First-principles data

- trirutile CoTa₂O₆: r2SCAN+U unit-cell volume 206.6 Å³, number of atoms in the cell 18